Computed values

With rev-vdW-DF2, we obtain for MnAl2 (P4/mmm) (remark: doubtful: the cell isn't fully relaxed) a unit cell volume of 46.65 Å³ and a number of atoms in the cell of 3.